{"formula": "Zn4SeS3", "sg": "P-43m", "xc": "r2SCAN+rVV10", "volume of the conventional unit cell [Å³]": 160.7, "number of formula units Z": 1}
{"formula": "trigonal BaRu2O6", "sg": "P-31m", "xc": "DFT-r2SCAN", "conventional cell volume (Z = 1) [Å³]": 134.4}
{"formula": "Mg2HgCdTe4", "sg": "P3m1", "xc": "SCAN", "unit cell volume [Å³]": 272.0, "number of atoms in the cell": 8}
{"formula": "tetragonal Ti3Pd5", "sg": "P4/mmm", "xc": "HSE12s", "conventional cell volume (8 atoms) [Å³]": 121.7}
{"formula": "rhombohedral LuYBi2", "sg": "R-3m", "xc": "DFT-r2SCAN", "volume of the conventional unit cell (hexagonal axes, 12 atoms) [Å³]": 369.2}
{"formula": "orthorhombic Tl3TiF6", "sg": "Immm", "xc": "r2SCAN+U", "unit-cell volume [Å³]": 392.0, "number of atoms in the cell": 20}
{"formula": "rhombohedral AgAlSSe", "sg": "R3m", "xc": "DFT-r2SCAN", "volume of the unit cell (hexagonal axes) [Å³]": 281.2, "number of formula units Z": 3, "volume per atom [Å³]": 23.43}
{"formula": "orthorhombic Co4Ta2Si3Ge", "sg": "Amm2", "xc": "DFT-HSE06", "volume of the unit cell [Å³]": 251.8, "number of formula units Z": 2}
{"formula": "Pr2N", "sg": "R-3m", "xc": "DFT-r2SCAN", "unit-cell volume (hexagonal axes) [Å³]": 228.1, "number of formula units Z": 3, "volume per atom [Å³]": 25.34}
{"formula": "triclinic Hg2Zn2STe3", "sg": "P1", "xc": "Stillinger-Weber (force field)", "conventional cell volume [Å³]": 229.5, "number of formula units Z": 1}
{"formula": "monoclinic Sb2PTe3", "sg": "Cm", "xc": "r2SCAN+D3(BJ)", "volume of the unit cell [Å³]": 1445, "number of atoms in the cell": 48}
{"formula": "L12 AuCu3", "sg": "Pm-3m", "xc": "DFT-PBE", "unit cell volume [Å³]": 54.69, "number of atoms in the cell": 4}
{"formula": "rhombohedral Fe3SnGe", "sg": "R-3m", "xc": "DFT-r2SCAN", "unit cell volume (hexagonal axes) [Å³]": 458.7, "number of formula units Z": 6}
{"formula": "MnC2O6", "sg": "P21/c", "xc": "PET-OMat-S+D3(BJ) (machine-learned potential)", "unit cell volume (Z = 2) [Å³]": 260.4, "volume per atom [Å³]": 14.47}
{"formula": "orthorhombic Cs2MgBrCl3", "sg": "Pnma", "xc": "HSEsol", "unit cell volume [Å³]": 980.6, "number of formula units Z": 4}
{"formula": "rhombohedral K3Ag3As2", "sg": "R-3m", "xc": "DFT-PBEsol", "remark": "doubtful: two programs disagree under PBEsol", "cell volume V (hexagonal axes, 24 atoms) [Å³]": 644.4, "volume per atom [Å³]": 26.85}